DFT results

At the r2SCAN meta-GGA level, BrCs3S4SiSr [No. 14] (temperature: 300) shows a c-axis lattice thermal conductivity at 300 K from the Boltzmann transport equation with r2SCAN of 0.26 W m⁻¹ K⁻¹.
At the r2SCAN meta-GGA level, As4Hg [No. 19] (temperature: 300) shows a c-axis lattice thermal conductivity at 300 K from the Boltzmann transport equation with r2SCAN of 0.64 W m⁻¹ K⁻¹.
At the r2SCAN meta-GGA level, HfO4Sn [No. 13] (temperature: 300, grain: 20) shows a c-axis lattice thermal conductivity at 300 K from the Boltzmann transport equation with r2SCAN of 17.95 W m⁻¹ K⁻¹.
According to r2SCAN meta-GGA, Ga3O5Sc [No. 12] (temperature: 300) has a c-axis lattice thermal conductivity at 300 K from the Boltzmann transport equation with r2SCAN of 9.45 W m⁻¹ K⁻¹.
At the r2SCAN+rVV10 level, Be4MgSe5 [No. 82] (temperature: 300) shows a c-axis lattice thermal conductivity at 300 K from the Boltzmann transport equation with r2SCAN of 28.10 W m⁻¹ K⁻¹.
According to r2SCAN+rVV10, ClMoS [No. 216] (temperature: 300) has a c-axis lattice thermal conductivity at 300 K from the Boltzmann transport equation with r2SCAN of 7.98 W m⁻¹ K⁻¹ and a ΔκL/κL from natural to isotopically pure composition (r2SCAN+vdW, 300 K) of 3.8 %.